DFT results

* Ti$_3$MoC$_4$ (R$\bar{3}$m, #166): DFT-HSE06 unit cell volume (hexagonal axes) 239.2 Å³, number of formula units Z 3